{"compound": "CaMg5Se6", "space_group": "C2/m", "system": "+0.5% biaxial strain in the (100) plane", "method": "DFT (r2SCAN)", "longest Ca bond length in the first coordination shell [angstrom]": 2.889, "εzz (z normal to the (100) plane) [%]": -0.286}